Simulation summary

Crystal  Symmetry  Theory  Daylight through a 10 nm film [%]  Width of hyperbolic range [eV]  Mean interband ε2 from 800 to 2500 nm
Sc4CNS2  P-3m1  r2SCAN meta-GGA  43  0.33  2.6
Sr3In2Si2  Immm  r2SCAN meta-GGA  28  0.32  9.4
Cs3Tl2Br7  I4/mmm  r2SCAN+rVV10  83  0.40  1.3
Ir2Al2Si  P-3m1  r2SCAN meta-GGA  55  0.00  15
LaIrAsO  P4/nmm  r2SCAN meta-GGA  42  0.46  4.5
MgPd4Ga2Al  R-3m  r2SCAN meta-GGA  69  0.00  12
YSc5Se6  C2/m  r2SCAN meta-GGA  78  0.00  4.7
RbPb2F7  Cmmm  r2SCAN meta-GGA  99  0.58  2.3